ordered KMg0.5Hg0.5F3 [Fm-3m, No. 225] by r2SCAN shifted to the HSE06 gap => lowest photon energy with direct absorption coefficient α_dir ≥ 10 μm⁻¹ 6.66 eV, direct contribution to the absorption coefficient at 589 nm 0.00 per μm, ideal PCE at 0.5 μm absorber thickness (direct transitions only) 0.0 %
rubidium barium iodide (Rb6BaI8) [Fm-3m, No. 225] by r2SCAN shifted to the HSE06 gap with spin–orbit coupling => lowest photon energy with direct absorption coefficient α_dir ≥ 10 μm⁻¹ 5.27 eV, direct contribution to the absorption coefficient at 589 nm 0.00 per μm, ideal PCE at 0.5 μm absorber thickness (direct transitions only) 0.0 %
Cs2LiY(BH4)6 [Fm-3, No. 202] by r2SCAN shifted to the HSE06 gap => lowest photon energy with direct absorption coefficient α_dir ≥ 10 μm⁻¹ 6.44 eV, direct contribution to the absorption coefficient at 589 nm 0.00 per μm, ideal PCE at 0.5 μm absorber thickness (direct transitions only) 0.0 %
sodium lutetium ruthenium hydride (NaLuRuH6) [F-43m, No. 216] by r2SCAN shifted to the HSE06 gap => lowest photon energy with direct absorption coefficient α_dir ≥ 10 μm⁻¹ 4.89 eV, direct contribution to the absorption coefficient at 589 nm 0.00 per μm, ideal PCE at 0.5 μm absorber thickness (direct transitions only) 0.0 %
indium chromium fluoride (InCrF3) [C2/m, No. 12] by r2SCAN+U+rVV10 shifted to the HSE06 gap => lowest photon energy with direct absorption coefficient α_dir ≥ 10 μm⁻¹ 1.74 eV, ideal PCE at 0.5 μm absorber thickness (direct transitions only) 28.2 %
Ba2CaWO6 [Fm-3m] by r2SCAN shifted to the HSE06 gap => lowest photon energy with direct absorption coefficient α_dir ≥ 10 μm⁻¹ 4.85 eV, direct contribution to the absorption coefficient at 589 nm 0.00 per μm, ideal PCE at 0.5 μm absorber thickness (direct transitions only) 0.0 %
CsPm3F10 [Fm-3m] by r2SCAN shifted to the HSE06 gap => lowest photon energy with direct absorption coefficient α_dir ≥ 10 μm⁻¹ 9.49 eV, direct contribution to the absorption coefficient at 589 nm 0.00 per μm, ideal PCE at 0.5 μm absorber thickness (direct transitions only) 0.0 %
WO2F [C2/c, No. 15] by r2SCAN+U shifted to the HSE06 gap => lowest photon energy with direct absorption coefficient α_dir ≥ 10 μm⁻¹ 1.71 eV, ideal PCE at 0.5 μm absorber thickness (direct transitions only) 0.1 %
cerium uranium oxide (CeUO4) [R-3m, No. 166] by r2SCAN+U shifted to the HSE06 gap => lowest photon energy with direct absorption coefficient α_dir ≥ 10 μm⁻¹ 1.67 eV, ideal PCE at 0.5 μm absorber thickness (direct transitions only) 27.5 %
Ca6ZrO8 [Fm-3m] by r2SCAN shifted to the HSE06 gap => lowest photon energy with direct absorption coefficient α_dir ≥ 10 μm⁻¹ 6.22 eV, direct contribution to the absorption coefficient at 589 nm 0.00 per μm, ideal PCE at 0.5 μm absorber thickness (direct transitions only) 0.0 %
barium yttrium americium oxide (Ba2YAmO6) [Fm-3m, No. 225] by r2SCAN shifted to the HSE06 gap => lowest photon energy with direct absorption coefficient α_dir ≥ 10 μm⁻¹ 4.34 eV, direct contribution to the absorption coefficient at 589 nm 0.00 per μm, ideal PCE at 0.5 μm absorber thickness (direct transitions only) 1.0 %
HgSbF6 [P42/mcm, No. 132] by r2SCAN shifted to the HSE06 gap => lowest photon energy with direct absorption coefficient α_dir ≥ 10 μm⁻¹ 1.56 eV, ideal PCE at 0.5 μm absorber thickness (direct transitions only) 15.7 %
aluminum tin iridium oxide (AlSnIrO6) [P-31c, No. 163] by r2SCAN shifted to the HSE06 gap => lowest photon energy with direct absorption coefficient α_dir ≥ 10 μm⁻¹ 1.00 eV, direct contribution to the absorption coefficient at 589 nm 24 per μm, ideal PCE at 0.5 μm absorber thickness (direct transitions only) 31.0 %
francium potassium lanthanum iodide (Fr2KLaI6) [Fm-3m, No. 225] by r2SCAN+rVV10 shifted to the HSE06 gap => lowest photon energy with direct absorption coefficient α_dir ≥ 10 μm⁻¹ 4.68 eV, direct contribution to the absorption coefficient at 589 nm 0.00 per μm, ideal PCE at 0.5 μm absorber thickness (direct transitions only) 0.0 %
C7H9N3O2 [P-1] by r2SCAN+rVV10 shifted to the HSE06 gap => lowest photon energy with direct absorption coefficient α_dir ≥ 10 μm⁻¹ 3.85 eV, direct contribution to the absorption coefficient at 589 nm 0.00 per μm, ideal PCE at 0.5 μm absorber thickness (direct transitions only) 0.6 %